DFT results

According to r²SCAN, scheelite lutetium niobate (LuNbO4) in I4$_1$/a has a S$_{vib}$(50 K) of 9.6 J/(mol K), a S$_{vib}$(100 K) of 34.2 J/(mol K), a S$_{vib}$(200 K) of 82.8 J/(mol K), a S$_{vib}$(298 K) of 124.2 J/(mol K), a S$_{vib}$(600 K) of 213.0 J/(mol K) and a S$_{vib}$(1000 K) of 285.6 J/(mol K).